crystal  symmetry  theory  result
Ba5Sb2O9(O2)  C2/c  DFT (r2SCAN)  average QTAIM atomic volume of Ba 23.3 Å³; average QTAIM atomic volume of Sb 9.1 Å³; average QTAIM atomic volume of O 14.4 Å³
MnIr5  Amm2  DFT (r2SCAN)  average QTAIM atomic volume of Mn 9.4 Å³; average QTAIM atomic volume of Ir 15.0 Å³
ZnSnTeO6  P321  DFT (r2SCAN)  average QTAIM atomic volume of Zn 9.2 Å³; average QTAIM atomic volume of Sn 9.9 Å³; average QTAIM atomic volume of Te 8.4 Å³; average QTAIM atomic volume of O 12.7 Å³
C10H12F6FeN4O6S2  P-1  r2SCAN+rVV10  average QTAIM atomic volume of Fe 9.1 Å³; average QTAIM atomic volume of C 8.7 Å³; average QTAIM atomic volume of O 17.3 Å³; average QTAIM atomic volume of N 19.3 Å³; average QTAIM atomic volume of H 5.9 Å³; average QTAIM atomic volume of S 4.9 Å³
ZrO(SO4) (zirconyl sulphate)  Pnma  DFT (r2SCAN)  average QTAIM atomic volume of Zr 10.5 Å³; average QTAIM atomic volume of S 3.4 Å³; average QTAIM atomic volume of O 17.2 Å³
SrCa2TeO6  R-3  DFT (r2SCAN)  average QTAIM atomic volume of Sr 16.6 Å³; average QTAIM atomic volume of Ca 12.8 Å³; average QTAIM atomic volume of Te 8.4 Å³; average QTAIM atomic volume of O 15.4 Å³
FeCl2F  Pnna  r2SCAN+U  average QTAIM atomic volume of Fe 8.8 Å³; average QTAIM atomic volume of Cl 26.9 Å³; average QTAIM atomic volume of F 15.4 Å³
K3PrTm2Te6  C2/m  r2SCAN+rVV10  average QTAIM atomic volume of K 22.3 Å³; average QTAIM atomic volume of Pr 22.0 Å³; average QTAIM atomic volume of Tm 16.8 Å³; average QTAIM atomic volume of Te 49.9 Å³
NiPd8Ag2  C2/m  DFT (r2SCAN)  average QTAIM atomic volume of Ni 11.2 Å³; average QTAIM atomic volume of Pd 15.5 Å³; average QTAIM atomic volume of Ag 15.1 Å³
C10H16N4Se3  P21  r2SCAN+rVV10  average QTAIM atomic volume of C 8.3 Å³; average QTAIM atomic volume of H 6.7 Å³; average QTAIM atomic volume of N 11.5 Å³; average QTAIM atomic volume of Se 32.4 Å³
Na3Y(PO4)2  C2/m  DFT (r2SCAN)  average QTAIM atomic volume of Na 8.5 Å³; average QTAIM atomic volume of Y 12.5 Å³; average QTAIM atomic volume of P 2.8 Å³; average QTAIM atomic volume of O 16.3 Å³
Cs2AgNpI6  P-3m1  r2SCAN+U  average QTAIM atomic volume of Cs 44.9 Å³; average QTAIM atomic volume of Ag 20.8 Å³; average QTAIM atomic volume of Np 22.7 Å³; average QTAIM atomic volume of I 52.8 Å³